First-principles data

When NiO3Pr perovskite in Pnma is calculated with r2SCAN+U, the lightness in the CIE L*a*b* color space is 46, the a* is 10, the b* (CIELAB color) is 7 and the metric chroma C*_ab is 12. We ran DFT-PBEsol on AsP2Sb3Sc6 in C2/m and found that its mean atomic volume is 21.3 Å³ per atom.